Calculated properties

Crystal & Symmetry & Functional & Remark & Result \\
\hline
Li$_{2}$HgP$_{4}$O$_{12}$ & No. 14 & DFT (r2SCAN) & - & m$_{e}$* 1.10 m₀ \\
bismuth selenide/lead iodide van der Waals heterostructure & - & r2SCAN+rVV10 & - & binding energy between the layers 10.25 meV/Å²; interlayer separation 3.563 Å \\
Mg$_{4}$MnSe$_{2}$Te$_{3}$ & No. 44 & PET-OMat-S (machine-learned potential) & not the ground state; without LO-TO splitting & highest phonon wavenumber at q = 0 (without LO–TO splitting) 293 cm-1 \\
Dy3Cu4Sn4 & Immm & DFT (r2SCAN) & - & reflectance trough wavelength 610 nm; reflectance R(λ$_{dip}$) 45 % \\
Cs$_{3}$La(AsO$_{4}$)$_{2}$ & No. 164 & DFT (r2SCAN) & - & m$_{e}$* (DOS) 0.48 m₀; N$_{C}$ (300 K) 8.4e+18 cm^-3; energy separation to the next conduction band 0.66 eV; hole mass 15 m₀; effective hole mass for density of states calculations 22 m₀; valence-band effective DOS at 300 K 2.6e+21 cm^-3 \\
Mg-Zn-Ga compound Mg$_{7}$Zn$_{2}$Ga$_{2}$ & No. 12 & DFT (r2SCAN) & - & intraband plasma frequency 5.84 eV; √⟨v_F²⟩ 8.63 ×10⁵ m/s; bulk resistivity × electron mean free path 13.4 ×10⁻¹⁶ Ω m²; minimum plasma frequency 5.34 eV; plasma frequency along the direction where it is highest 6.31 eV; electrical resistivity times electron mean free path (ρ·λ) for transport along the best axis 11.7 ×10⁻¹⁶ Ω m² \\
zirconium aluminum oxide Zr$_{3}$AlO & No. 221 & DFT-PBEsol & - & ρ 6.17 g/cm³; decomposition energy ΔE$_{d}$ (compound minus competing phases) 108 meV per atom; DOS(E$_{F}$) 1.36 per eV per atom \\
Au-Ga-Sn compound AuGaSn$_{2}$ & No. 160 & DFT (r2SCAN) & - & intraband plasma frequency 7.77 eV; √⟨v_F²⟩ 11.7 ×10⁵ m/s; bulk resistivity × electron mean free path 10.0 ×10⁻¹⁶ Ω m²; minimum plasma frequency 7.41 eV; plasma frequency along the direction where it is highest 8.44 eV; electrical resistivity times electron mean free path (ρ·λ) for transport along the best axis 8.65 ×10⁻¹⁶ Ω m² \\